We ran DFT-r2SCAN on hexagonal LaMg3Pd2 (P6/mmm, No. 191) and found that its magnetic moment per formula unit is 0.5 μB.
We ran DFT-r2SCAN on tetragonal BaAgCuTiSe4 (I-4, No. 82) and found that its total magnetization is 0.00 μB per formula unit.
When CaCu5-type LaNi5 is calculated with DFT-PBE, the magnetic moment is 1.43 μB per formula unit.
We ran r²SCAN+rVV10 on trigonal Bi3Zr2Te4 (P-3, No. 147) and found that its net moment per formula unit is 0.00 μB.
We ran DFT-r2SCAN on tetragonal MgMn2Ni2Ge2 (P-4m2, No. 115) and found that its total magnetic moment is 8.02 μB per formula unit.
We ran r²SCAN+U on triclinic Na3Cu3O4 (P-1, No. 2) and found that its total magnetic moment is 0.00 μB per formula unit.
When orthorhombic PtGe is calculated with r²SCAN+rVV10, the total spin moment is 0.00 μB per formula unit.
We ran r²SCAN+U on Pb4VSb3O13 (Cm) and found that its magnetic moment is 0.00 μB/formula unit.
When rhombohedral Ta2IrCo3 (R-3m, No. 166) is calculated with WC (remark: another spin order may be lower), the total magnetic moment per formula unit is 2.03 μB.
We ran DFT-r2SCAN on rhombohedral CaMg6O(AsO4)4 (R-3m, No. 166) and found that its magnetic moment is 0.00 μB per formula unit.
We ran DFT-r2SCAN on orthorhombic RhOsO4 (Cmmm, No. 65) and found that its magnetic moment is 0.00 μB per formula unit.
When ferroelectric alpha-K2ZnBr4 is calculated with HSEsol, the net moment per formula unit is 0.00 μB.
We ran DFT-r2SCAN on cubic ScRhSb (F-43m, No. 216) and found that its total spin moment is 0.00 μB/formula unit.
When hexagonal BaCdGa (P-6m2, No. 187) is calculated with DFT (LDA), the magnetic moment is 0.00 μB/formula unit.
We ran r²SCAN+rVV10 on CsAg2I3 (P-4m2) and found that its total magnetization per formula unit is 0.00 Bohr magnetons.
We ran HSE12s on LaCo2Pt3 (Cmmm) (remark: another spin order may be lower) and found that its magnetic moment is 5.01 μB per formula unit.
When MgGaAlS4 (I-4) is calculated with r²SCAN+rVV10, the magnetic moment is 0.00 μB/formula unit.
When monoclinic Hf2Ti2MoSn3 (C2/m, No. 12) is calculated with DFT-r2SCAN (remark: the magnetic order is undecided), the total magnetic moment per formula unit is 0.54 μB.
When trigonal VSnSe4 (P-3m1, No. 164) is calculated with LDA (VWN) (remark: another spin order may be lower), the magnetic moment is 1.09 μB per formula unit.
When orthorhombic MgIn4P4Te (Imm2, No. 44) is calculated with r²SCAN+rVV10, the magnetic moment per formula unit is 0.00 μB.
When tetragonal W4Mo (I4/m, No. 87) is calculated with DFT-r2SCAN, the magnetic moment is 0.00 μB per formula unit.
We ran DFT-r2SCAN on triclinic BaWF8 (P-1, No. 2) and found that its magnetic moment is 0.00 μB/formula unit.
When triclinic Sr16Cu7FeO28 (P1, No. 1) is calculated with DFT-HSE06 (remark: the magnetic order is undecided), the total magnetization per formula unit is 3.00 Bohr magnetons.
When rhombohedral PuGa (R-3m, No. 166) is calculated with WC (remark: not the ground state), the total magnetization is 4.18 μB per formula unit.
When monoclinic Co3NiAs4 (Pm, No. 6) is calculated with DFT-r2SCAN, the magnetic moment per formula unit is 1.9 μB.
When BiCuO2 (P21/m) is calculated with vdW-DF3-opt2, the magnetic moment per formula unit is 0.00 μB.
We ran DFT-r2SCAN on hexagonal ZrTaNi2Be2 (P-62m, No. 189) and found that its magnetic moment is 0.00 μB per formula unit.
We ran r²SCAN+rVV10 on tetragonal Mn2Sn (P4/nmm, No. 129) and found that its magnetic moment is 0.00 μB/formula unit.
When orthorhombic MnHgS2 (Pmc2_1, No. 26) is calculated with r²SCAN+rVV10 (remark: not the ground state), the magnetic moment per formula unit is 5.0 μB.
We ran PBE+U on Tl4CoO3 (C2/c) and found that its net moment is 0.00 μB/formula unit.
We ran DFT-PBEsol on tetragonal Mn4Al3GaGe4 (I4mm, No. 107) (remark: another spin order may be lower) and found that its magnetic moment is 6.66 μB/formula unit.
We ran r²SCAN+rVV10 on Ag3NbTe4 (P-43m) and found that its net moment is 0.00 μB/formula unit.